When RbNpWO₆ (Imma) is calculated with r2SCAN meta-GGA, the net magnetization is 0.2 Bohr magnetons per atom.

When FeSbS (P21/c) is calculated with r2SCAN+rVV10, the net magnetization is 0.0 Bohr magnetons per atom.